DFT-r2SCAN predicts that tetragonal Ca2MgBiN (P4/mmm) (at 600 K) has a frequency below which heat is carried in 100 nm grains (50%) of 102 cm-1 and a frequency below which heat is carried in 100 nm grains (90%) of 290 cm-1.